Calculated properties

Q: What does r²SCAN give for EuCd(OH)2Cl2 in P3m1, #156?
A: The ΔE_hull is 24 meV atom⁻¹, the E_coh is 3.79 eV per atom, the DOS at EF is 0.31 per eV per atom, the bare Sommerfeld coefficient is 5.92 mJ/(mol K²) and the crystallographic density Dx is 4.65 g/cm3.

Q: What does r²SCAN give for Na3MgF6 (sodium magnesium fluoride) in R-3, #148?
A: The ΔE_hull is 88 meV atom⁻¹, the E_coh is 3.88 eV per atom, the DOS at EF is 1.00 per eV per atom, the bare Sommerfeld coefficient is 23.6 mJ/(mol K²) and the crystallographic density Dx is 2.57 g/cm3.

Q: What does r²SCAN give for Ni3MnSe4 in P-43m?
A: The ΔE_hull is 106 meV atom⁻¹, the E_coh is 3.80 eV per atom, the DOS at EF is 0.64 per eV per atom, the bare Sommerfeld coefficient is 12.00 mJ/(mol K²) and the crystallographic density Dx is 5.86 g/cm3.

Task: estimate the r2SCAN+rVV10 result for NaTl3Pa2S6 (sodium thallium protactinium sulfide) in C2/m, #12.
Answer: ΔE_hull 51 meV atom⁻¹, E_coh 4.66 eV per atom, DOS at EF 0.37 per eV per atom, bare Sommerfeld coefficient 10.6 mJ/(mol K²), crystallographic density Dx 6.80 g/cm3 and DFT+SOC formation energy -1.262 eV per atom

Q: What does r²SCAN give for Ca2Pt7GaSi3 in I-4m2?
A: The ΔE_hull is 63 meV atom⁻¹, the E_coh is 5.58 eV per atom, the DOS at EF is 0.23 per eV per atom, the bare Sommerfeld coefficient is 7.0 mJ/(mol K²), the crystallographic density Dx is 11.91 g/cm3 and the DFT+SOC formation energy is -0.877 eV per atom.

Task: estimate the r²SCAN result for Ba4MgZn in P4/mmm.
Answer: ΔE_hull 9 meV atom⁻¹, E_coh 1.98 eV per atom, DOS at EF 0.95 per eV per atom, bare Sommerfeld coefficient 13.38 mJ/(mol K²) and crystallographic density Dx 3.75 g/cm3

Q: What does r²SCAN give for Sr2Al2Si (strontium aluminum silicide) in C2/m, #12?
A: The ΔE_hull is 69 meV atom⁻¹, the E_coh is 3.45 eV per atom, the DOS at EF is 0.27 per eV per atom, the bare Sommerfeld coefficient is 3.15 mJ/(mol K²) and the crystallographic density Dx is 3.06 g/cm3.

Task: estimate the r²SCAN result for the Hf-Cu-Ga compound HfCu6Ga6 in Immm, #71.
Answer: ΔE_hull 0.0 meV atom⁻¹, E_coh 3.83 eV per atom, DOS at EF 0.21 per eV per atom, bare Sommerfeld coefficient 6.5 mJ/(mol K²), crystallographic density Dx 9.04 g/cm3 and DFT+SOC formation energy -0.233 eV per atom

Q: What does r²SCAN give for the La-Rh-In-Sn compound La3RhIn3Sn2 in P-62m, #189?
A: The ΔE_hull is 0.0 meV atom⁻¹, the E_coh is 4.26 eV per atom, the DOS at EF is 0.39 per eV per atom, the bare Sommerfeld coefficient is 8.28 mJ/(mol K²), the crystallographic density Dx is 7.57 g/cm3 and the DFT+SOC formation energy is -0.827 eV per atom.

Task: estimate the r²SCAN result for V5GeB2 in I4/mcm, #140.
Answer: ΔE_hull 0.0 meV atom⁻¹, E_coh 5.63 eV per atom, DOS at EF 0.44 per eV per atom, bare Sommerfeld coefficient 8.24 mJ/(mol K²) and crystallographic density Dx 6.40 g/cm3

Q: What does r²SCAN give for Ca2Pt4Ge3P in P-4m2, #115?
A: The ΔE_hull is 70 meV atom⁻¹, the E_coh is 5.03 eV per atom, the DOS at EF is 0.43 per eV per atom, the bare Sommerfeld coefficient is 10.1 mJ/(mol K²), the crystallographic density Dx is 9.92 g/cm3 and the DFT+SOC formation energy is -0.817 eV per atom.

Q: What does r²SCAN give for ZrRhSi in Pnma?
A: The ΔE_hull is 0.0 meV atom⁻¹, the E_coh is 6.43 eV per atom, the DOS at EF is 0.61 per eV per atom, the bare Sommerfeld coefficient is 4.29 mJ/(mol K²) and the crystallographic density Dx is 7.69 g/cm3.

Task: estimate the r²SCAN result for TiNi2Si2 (titanium nickel silicide) in I4/mmm, #139.
Answer: ΔE_hull 75 meV atom⁻¹, E_coh 5.31 eV per atom, DOS at EF 0.71 per eV per atom, bare Sommerfeld coefficient 8.35 mJ/(mol K²) and crystallographic density Dx 5.78 g/cm3

Q: What does r²SCAN give for LaGe3 in P63/mmc?
A: The ΔE_hull is 88 meV atom⁻¹, the E_coh is 4.38 eV per atom, the DOS at EF is 0.40 per eV per atom, the bare Sommerfeld coefficient is 3.76 mJ/(mol K²) and the crystallographic density Dx is 6.73 g/cm3.

Task: estimate the r²SCAN result for VZn15 in P-6m2.
Answer: ΔE_hull 21 meV atom⁻¹, E_coh 1.68 eV per atom, DOS at EF 0.26 per eV per atom, bare Sommerfeld coefficient 9.9 mJ/(mol K²) and crystallographic density Dx 7.54 g/cm3

Q: What does r²SCAN give for the Ni-Rh-Ir compound NiRh2Ir in I4/mmm, #139?
A: The ΔE_hull is 14 meV atom⁻¹, the E_coh is 5.67 eV per atom, the DOS at EF is 1.03 per eV per atom, the bare Sommerfeld coefficient is 9.68 mJ/(mol K²), the crystallographic density Dx is 14.45 g/cm3 and the DFT+SOC formation energy is -0.010 eV per atom.

Task: estimate the r²SCAN result for the Ba-Pt-Zn compound Ba3Pt4Zn7 in C2/m, #12.
Answer: ΔE_hull 49 meV atom⁻¹, E_coh 3.38 eV per atom, DOS at EF 0.40 per eV per atom, bare Sommerfeld coefficient 13.2 mJ/(mol K²), crystallographic density Dx 8.87 g/cm3 and DFT+SOC formation energy -0.561 eV per atom

Task: estimate the r²SCAN result for the Mg-Pt-In compound MgPt2In in Pmm2, #25.
Answer: ΔE_hull 53 meV atom⁻¹, E_coh 4.58 eV per atom, DOS at EF 0.25 per eV per atom, bare Sommerfeld coefficient 2.36 mJ/(mol K²), crystallographic density Dx 13.17 g/cm3 and DFT+SOC formation energy -0.673 eV per atom

Q: What does r²SCAN give for the Y-Co-Sn compound Y3Co8Sn4 in P63mc, #186?
A: The ΔE_hull is 83 meV atom⁻¹, the E_coh is 4.49 eV per atom, the DOS at EF is 0.56 per eV per atom, the bare Sommerfeld coefficient is 19.7 mJ/(mol K²), the crystallographic density Dx is 7.86 g/cm3 and the DFT+SOC formation energy is -0.273 eV per atom.

Q: What does r²SCAN give for the Ni-Pd-Pt-Ga compound NiPdPtGa in Pmmm, #47?
A: The ΔE_hull is 59 meV atom⁻¹, the E_coh is 4.74 eV per atom, the DOS at EF is 0.56 per eV per atom, the bare Sommerfeld coefficient is 5.28 mJ/(mol K²), the crystallographic density Dx is 13.08 g/cm3 and the DFT+SOC formation energy is -0.410 eV per atom.

Task: estimate the r²SCAN result for the In-Al compound InAl5 in C2/m, #12.
Answer: ΔE_hull 115 meV atom⁻¹, E_coh 3.28 eV per atom, DOS at EF 0.38 per eV per atom, bare Sommerfeld coefficient 5.34 mJ/(mol K²) and crystallographic density Dx 3.91 g/cm3

Task: estimate the r²SCAN result for the Hf-Zr-Ta-Fe compound Hf2ZrTaFe8 in P3m1, #156.
Answer: ΔE_hull 19 meV atom⁻¹, E_coh 5.49 eV per atom, DOS at EF 0.58 per eV per atom, bare Sommerfeld coefficient 16.4 mJ/(mol K²), crystallographic density Dx 10.35 g/cm3 and DFT+SOC formation energy -0.183 eV per atom

Task: estimate the r²SCAN result for Ti2Ni2Cu2InAl in P-4m2, #115.
Answer: ΔE_hull 6 meV atom⁻¹, E_coh 4.45 eV per atom, DOS at EF 0.48 per eV per atom, bare Sommerfeld coefficient 9.04 mJ/(mol K²) and crystallographic density Dx 7.34 g/cm3

Task: estimate the r²SCAN result for FePt5 in Amm2.
Answer: ΔE_hull 91 meV atom⁻¹, E_coh 5.65 eV per atom, DOS at EF 0.84 per eV per atom, bare Sommerfeld coefficient 11.82 mJ/(mol K²), crystallographic density Dx 19.05 g/cm3 and DFT+SOC formation energy -0.122 eV per atom